Crystal, Symmetry, System, Theory, Remark, Result
C10H8N2O8Se2V2, P-1, -, r2SCAN+rVV10, -, m*_e (∥ layers) 9.2 m₀; conduction-band density-of-states effective mass 6.2 m₀; effective conduction band density of states (300 K) 3.8e+20 cm⁻³; ΔE to next CB (same spin) 0.01 eV; hole effective mass 34 m₀; effective mass of holes within the layers 30 m₀
ordered Mg0.2Cd0.8Se0.2Te0.8, #160, -, PBE0-1/3, -, calculated min. direct gap 2.514 eV
Ba2Sn2Ge, #12, -, r²SCAN, -, density of electronic states at ε_F 0.42 per eV per atom
ordered AlP0.5As0.25Sb0.25, #38, +1.5% biaxial strain in the (001) plane, HSE12, -, calculated min. direct gap 1.516 eV
C8H18P2O4, #12, -, HSE06+D3(BJ), -, calculated E_gap 5.5 eV
LaFe, #63, -, rSCAN, -, magnetic moment per atom 0.8 μB/atom
Ta5Cr4, I4/mmm, on the lattice of Ta5W4, PBEsol+DMFT, -, largest screened d-shell local moment in the paramagnetic phase 0.367 Bohr magnetons; largest instantaneous d-shell moment m_inst 2.020 Bohr magnetons; quasi-particle mass in units of the bare band mass 1.248
Y2Hf2N3, #12, -, r²SCAN, -, ρλ product along the least favorable axis 43.4 ×10⁻¹⁶ Ω m²
CrF3·9H2O, R3, -, r2SCAN+U+rVV10, -, average Bader volume of Cr 7.6 Å³; average Bader volume of O 18.2 Å³; average Bader volume of H 1.5 Å³; average Bader volume of F 17.3 Å³
Al(001) on CaF2(111) (fluorite structure), -, -, r2SCAN+rVV10 with HSE06 band edges, -, n-type SBH 3.30 eV
RbAgCuVTe4, #40, start: r²SCAN, G₀W₀@r2SCAN, -, minimum over k of E_c(k) − E_v(k) in r2SCAN-based G0W0 1.24 eV; r2SCAN-based G0W0 direct–fundamental gap difference 0.01 eV
YSeO3F, P21/m, -, PBEsol, -, "lowest zone-center optical phonon frequency (negative if imaginary) 49.62 cm-1; orientationally averaged electronic relative permittivity ε_r,∞ 3.035; isotropically averaged refractive index n(λ → ∞) 1.742"
Sr2Bi2S5, #164, -, vdW-DF-cx, -, calculated density 5.31 g/cm³; decomposition energy (negative if stable) 51 meV atom⁻¹
Ba2(BO3)Br, #164, "N substituting for O, in the growth that favours it most", r2SCAN with HSE06 band edges, -, formation energy at the VBM for charge state +1 0.94 eV; formation energy at the VBM for charge state 0 1.82 eV; formation energy at the VBM for charge state -1 4.54 eV
ordered Sn0.25Si0.75, #59, -, PET-OMat-S (machine-learned potential), -, mean atomic volume 24 Å³ per atom
a-Zn0.48Ge0.24W0.2In0.08O1.68, -, -, r2SCAN+rVV10, a learned potential made the glass, mass density (ρ) 5.679 g/cm³; Young modulus 67.8 GPa; mean number of nearest neighbours around a cation 4.54; average nearest-neighbor bond length 1.919 Å; formation energy per atom -1.85 eV/atom